Simulation summary

Cl2Sr2Te (space group P-3m1); r²SCAN+rVV10; unit cell volume 158.1 Å³; number of atoms in the cell 5
CuInGa4Te8 (space group P-42m); PBEsol; unit cell volume 420.6 Å³; number of formula units Z 1
CrNi8O32Rh15 (space group Cm); r²SCAN+U; unit cell volume 1228 Å³; number of formula units Z 2
CRe (space group Pmma); PBE; unit cell volume (Z = 2) 54.88 Å³
In3AlP2 (space group Ibam); PET-OMAD-S (machine-learned potential); unit cell volume 553.2 Å³; number of formula units Z 4
As2O8PbTi (space group P-3); optB86b-vdW; unit cell volume 160.2 Å³; number of formula units Z 1
Li3Hg3InSb4 (space group P-43m); r²SCAN+rVV10; unit cell volume 291.2 Å³; number of atoms in the cell 11
Mo9Si (space group P2/m); r2SCAN; unit cell volume (Z = 4) 616.0 Å³